{"compound": "Tl2U3HfO12", "space_group": "R-3m", "method": "r2SCAN", "mean Bader effective charge Q_B of Tl [e]": 0.84, "mean Bader effective charge Q_B of U [e]": 3.04, "mean Bader effective charge Q_B of Hf [e]": 2.77, "mean Bader effective charge Q_B of O [e]": -1.13}
{"compound": "(001)-oriented BiAsS3 surface", "space_group": "Pnma, no. 62", "system": "t_film = 19.5 Å", "method": "r2SCAN", "CBM depth below vacuum [eV]": 4.58}
{"compound": "film of Na2S(111) (Fm-3m) on CuGaSe2(110) (I-42d), lattice match 2", "method": "r²SCAN+rVV10 with HSE06 band edges", "hole barrier from Na2S into CuGaSe2 [eV]": -1.41, "electron barrier from CuGaSe2 into Na2S [eV]": 0.809}
{"compound": "Ga2Al2Sb2O9", "space_group": "Pbam, no. 55", "method": "r2SCAN", "Sb rms displacement from equilibrium along a, ⟨u_a²⟩^(1/2), at 298 K [angstrom]": 0.066, "rms displacement of Sb along the b axis at 298 K [angstrom]": 0.066, "root mean square atomic displacement (Sb, ∥ c, 298 K) [angstrom]": 0.072, "O rms displacement from equilibrium along a, ⟨u_a²⟩^(1/2), at 298 K [angstrom]": 0.087, "rms displacement of O along the b axis at 298 K [angstrom]": 0.084, "root mean square atomic displacement (O, ∥ c, 298 K) [angstrom]": 0.094}
{"compound": "I41/amd YSi2(001) on Cmcm ZrSi2(010)", "method": "r²SCAN+rVV10", "work of interfacial separation [J m-2]": 2.88, "shortest film–substrate distance [angstrom]": 2.30}
{"compound": "Hf3TaRu4", "space_group": "P4/mmm, no. 123", "method": "r2SCAN", "modulus of rigidity (G) [GPa]": 95.1, "Young modulus [GPa]": 250, "Poisson's ratio ν": 0.31, "crystallographic density D_x [g/cc]": 14.1, "bulk modulus [GPa]": 222, "Ranganathan–Ostoja-Starzewski anisotropy index": 0.07}
{"compound": "Mg2ZnTeO6", "space_group": "R3, no. 146", "method": "r2SCAN", "ordinary refractive index": 1.898, "refractive index for polarisation parallel to the c-axis": 1.898}
{"compound": "Mn4Fe3Al", "space_group": "R-3m, no. 166", "method": "r2SCAN", "formation energy [eV per atom]": 0.05}
{"compound": "Zr2Co5B4", "space_group": "Fmmm, no. 69", "method": "r2SCAN", "V_zz(Zr) [×10²¹ V/m²]": 5.14, "η_Q(Zr)": 0.15, "magnitude of the Zr quadrupole coupling constant [MHz]": 21.9, "highest nuclear quadrupole resonance frequency of zirconium [MHz]": 6.53, "V_zz(B) [×10²¹ V/m²]": 0.93, "η_Q(B)": 0.68}
{"compound": "CaHfIr2", "space_group": "P4/mmm, no. 123", "method": "r2SCAN", "remark": "metallic, and in good metals electrons carry most of the heat", "K/μ": 2.05, "v_l [km/s]": 4.07, "transverse wave speed c_T [km/s]": 2.21, "average sound velocity [km/s]": 2.47, "θ_D [K]": 278, "κ_min [W/m·K]": 0.68}
{"compound": "Rb2Zn2PAs", "space_group": "P-6m2, no. 187", "method": "HSE06", "computed electronic band gap [eV]": 1.14}
{"compound": "Cs2BeS2", "space_group": "P21/c, no. 14", "method": "r²SCAN+rVV10", "mean Bader effective charge Q_B of Cs [e]": 0.80, "mean Bader effective charge Q_B of Be [e]": 1.66, "mean Bader effective charge Q_B of S [e]": -1.63}
{"compound": "Sr2Rh5Ge4", "space_group": "Fmmm, no. 69", "method": "r2SCAN", "mean Bader effective charge Q_B of Sr [e]": 1.43, "mean Bader effective charge Q_B of Rh [e]": -0.67, "mean Bader effective charge Q_B of Ge [e]": 0.12}
{"compound": "Ba3CdPtO6", "space_group": "R-3c, no. 167", "method": "r2SCAN", "energy offset between the first and second valence bands [eV]": 0.00}
{"compound": "strontium tetraborate", "space_group": "Pmn21, no. 31", "method": "r2SCAN", "computed nonpolar reference bandgap [eV]": 4.40}
{"compound": "ScAu4", "space_group": "I4/m", "method": "r2SCAN", "T_c using a Morel–Anderson pseudopotential μ* of 0.10 [K]": 0.00, "T_c using a Morel–Anderson pseudopotential μ* of 0.16 [K]": 0.00}
{"compound": "film of ZnSe(110) (F-43m) on ZnIn2Se4(100) (I-4)", "method": "r²SCAN+rVV10 with HSE06 band edges", "hole barrier from ZnSe into ZnIn2Se4 [eV]": 0.09, "electron barrier from ZnIn2Se4 into ZnSe [eV]": 0.62}
{"compound": "C38H52N2Se2", "space_group": "P-1", "method": "rVV10", "directionally averaged hole effective mass (harmonic mean) [mₑ]": 1.620}
{"compound": "Li2PaF6", "space_group": "P-31m, no. 162", "method": "r2SCAN", "magnetisation μ_0M [T]": 0.11}
{"compound": "Nb5Ru", "space_group": "P4/mmm, no. 123", "method": "BEEF-vdW", "computed electronic band gap [eV]": 0.00}
{"compound": "Zn3Sn2O7", "space_group": "Cmc21", "system": "at 600 K", "method": "r2SCAN", "50% thermal conductivity accumulation frequency [cm⁻¹]": 57, "90% thermal conductivity accumulation frequency [cm⁻¹]": 190}
{"compound": "Sc6RhGa5", "space_group": "Cmmm", "method": "r2SCAN", "unscreened free-carrier plasma energy ħω_p [eV]": 2.57, "lowest principal unscreened plasma frequency [eV]": 2.31, "position of the lowest plasmon resonance [eV]": 14.13, "total solar absorptance of an opaque surface [%]": 43, "visible light transmittance of a 10 nm film [%]": 23, "width of the hyperbolic frequency range [eV]": 0.00}
{"compound": "Li4Zn5", "space_group": "I4/mmm, no. 139", "method": "PET-OMat-S (machine-learned potential)", "remark": "without LO-TO splitting", "maximum zone-center phonon frequency (no LO-TO splitting) [cm⁻¹]": 394}
{"compound": "TiV5C4", "space_group": "P4/m", "method": "SCAN", "remark": "doubtful: it includes the strain energy of another functional's geometry", "formation energy [eV per atom]": -0.42}